crystal, symmetry, method, remark, result
MnKH₃, P6₃/mmc, HSE06, -, conventional cell volume (10 atoms) 154.6 Å³
Re8RuOs, Pm, r2SCAN, -, unit cell volume (10 atoms) 144.9 Å³
IrRuSr₄O₈, C2/m, PBEsol, -, unit cell volume (28 atoms) 379.3 Å³
PbBPF10, P-62m, PBEsol, -, unit-cell volume 551.3 Å³; number of atoms in the cell 39; volume per atom 14.14 Å³
CrMn₈, I4/mmm, LDA, doubtful, unit cell volume 183.8 Å³; number of formula units Z 2
CuGd₁₅O₂₄, R-3, r2SCAN, -, unit cell volume (hexagonal axes) 1843 Å³; number of atoms in the cell 120; volume per atom 15.36 Å³
wurtzite-stannite Cu2CdGeS4, Pmn21, PBE, -, unit cell volume (Z = 2) 326.6 Å³
La₂I₅, P2₁/m, r2SCAN, -, cell volume V 581.8 Å³; number of formula units Z 2